Simulation summary

CrGa4 (Im-3m), (110) surface, ending in CrGa2 over 2 Ga / r²SCAN / electron work function: 4.27 eV
monoclinic Li2Cu2TeO6(110) surface (C2/m), O termination above Cu, from the bulk band edges / r²SCAN / conduction band minimum below the vacuum level: 4.47 eV
monoclinic Sr6RhBi2 (P21/c) / r2SCAN+rVV10 / E_f: -0.64 eV atom⁻¹
Ga5BAs6 (Cm), neutral Li interstitial, 72-atom cell, from the pure elements / r²SCAN (remark: doubtful) / formation energy: 0.11 eV
R32 Ni3Se2(10-11) on P6/mmm NdGa2(10-12) / r2SCAN+rVV10 / ideal work of separation (W_sep): 2.63 J/m2 / shortest distance across the interface: 2.35 angstrom / work function of Ni3Se2 minus that of NdGa2: 1.85 eV
tetragonal Ag2MgO4 (I41/a) / r2SCAN + spin-orbit coupling (remark: The undoped crystal's own electrons and holes change the coefficient by 10 μV/K or more up to 10¹⁸ per cm³ at 900 K, and the second set's often at heavier doping and lower temperature too. Those values hang on the gap, and on giving electrons and holes the same relaxation time. r2SCAN usually makes a gap too narrow; The holes are so heavy that they may hop rather than move in bands, which the calculation assumes) / intrinsic carrier density at 900 K: 2.7e+17 cm^-3
monoclinic BaMg3Si2 (C2/m) / HSE / calculated band-gap energy: 0.00 eV
tetragonal Mg3Sc4Cu (P4/mmm), cadmium-for-magnesium substitution (Cd_{Mg}) (13-fold site), on 1 of 12 sublattice sites / HSE / mean density of states in a window of roughly ±0.4 eV centred on EF: 0.599 states/eV per atom
orthorhombic ZnAlCrS4 (Imma) / r²SCAN / first-neighbor distance r(Zn–S): 2.33 angstrom / first-neighbor distance r(Al–S): 2.41 angstrom / first-neighbor distance r(Cr–S): 2.41 angstrom
tetragonal Ni12GeSb3 (P4/mmm) / r²SCAN / atomic volume: 12.2 Å³/atom
tetragonal Ba2Au4InGe3 (P-4m2) / r²SCAN / interband part of Im ε(ω) at a photon energy of 0.5 eV: 61 / interband part of Im ε(ω) at a photon energy of 0.75 eV: 35 / interband part of Im ε(ω) at a photon energy of 1 eV: 26 / interband part of Im ε(ω) at a photon energy of 1.25 eV: 19 / interband part of Im ε(ω) at a photon energy of 1.5 eV: 21 / interband part of Im ε(ω) at a photon energy of 2 eV: 14
EuMnI4 (P2/m) / r2SCAN+U / Néel point: 10 K / mean-field ordering temperature: 15 K / total magnon bandwidth W_mag: 2.7 meV / fastest spin-wave speed: 0.40 km s⁻¹ / lowest magnon propagation speed: 0.33 km s⁻¹
orthorhombic SrZnSnSe4 (Ama2) / G0W0@r2SCAN / calculated difference between the direct and fundamental G0W0 band gaps without excitonic effects: 0.05 eV
monoclinic RuPS (P21/c), T = 600 K / r²SCAN / lattice thermal conductivity κL of an individual 100 nm crystallite along the a axis: 11 W/m·K / b-axis κph within one 100 nm crystallite: 11 W/m·K / lattice contribution to the thermal conductivity along c within one grain of size 100 nm: 12 W/m·K
monoclinic Mg3Zn3S5Se(010) surface (Cm), 5.9 Å slab / HSE12 / calculated Eg (direct): 3.994 eV
Ca2Ir2InGe3 (Cm), 193Ir Mössbauer spectrum / r²SCAN / site-averaged isomer shift δIS (rel. to Ir metal): 0.32 mm/s